Calculated properties

Compound & Symmetry & Method & Result \\
\hline
BaY3Pd & Pm-3m & DFT (LDA) & unit cell volume (5 atoms) 163.6 Å³; volume per atom 32.71 Å³ \\
Mo$_3$Fe$_2$ & P4/m & DFT-r2SCAN & unit cell volume (10 atoms) 143.1 Å³; volume per atom 14.31 Å³ \\
Ba$_2$SrAlSi$_2$ & Ibam & DFT-r2SCAN & unit cell volume 782.2 Å³; number of atoms in the cell 24 \\
CsAcTa$_2$O$_7$ & P4/mmm & DFT-r2SCAN & unit cell volume (Z = 1) 176.6 Å³ \\
RuB & P63/mmc & DFT-PBEsol & unit cell volume 39.82 Å³; number of atoms in the cell 4; volume per atom 9.954 Å³ \\
Ti$_3$Ru & P4/mmm & DFT-r2SCAN & unit cell volume 63.12 Å³; number of atoms in the cell 4 \\
BaSr$_5$Ti$_4$O$_{14}$ & Cmmm & DFT-HSE06 & unit cell volume 625.9 Å³; number of formula units Z 2; volume per atom 13.04 Å³ \\
δ-gallium oxide & - & DFT-PBEsol & unit cell volume 803.3 Å³; number of atoms in the cell 80; volume per atom 10.04 Å³ \\